## trigonal lithium tin selenide LiSnSe₂ (P3̄m1)
r²SCAN+rVV10 results
E_form: -0.76 eV atom⁻¹

## NdCoGe3 (I4mm)
DFT-r2SCAN results
E_form: -0.52 eV atom⁻¹

## Mn5O6 (C2/m)
DFT-r2SCAN results
E_form: -1.97 eV atom⁻¹

## TmPt4Al (I4/mmm)
DFT-PBEsol results
E_form: -1.10 eV atom⁻¹

## antifluorite lithium sulphide (Fm3̄m)
DFT-PBEsol results
E_form: -1.36 eV atom⁻¹
measured: formation enthalpy -446 kJ/mol (298 K)

## rhombohedral nickel(II) selenide (R3m)
SevenNet-0 (machine-learned potential) results
E_form: -0.29 eV atom⁻¹
measured: NiSe (phase not stated): formation enthalpy -74.893 kJ/mol, or -0.38811 eV/atom

## Pb2LaF7 (C2/m), no spin
DFT-r2SCAN results
E_form: -3.29 eV atom⁻¹

## DyVO4 (I41/amd)
DFT-r2SCAN results
E_form: -3.32 eV atom⁻¹

## cubic Zr-Au compound ZrAu (Pm3̄m)
DFT-PBEsol results
E_form: -0.50 eV atom⁻¹

## orthorhombic platinum tin sulfide PtSnS (Pmn2₁)
DFT-r2SCAN results
E_form: -0.64 eV atom⁻¹

## trigonal ruthenium phosphide Ru₃P₂ (P3̄m1)
DFT-r2SCAN results
E_form: -0.56 eV atom⁻¹

## tetragonal rubidium lanthanum hafnium oxide RbLaHf₂O₆ (I4̄2m)
DFT-r2SCAN results
E_form: -3.48 eV atom⁻¹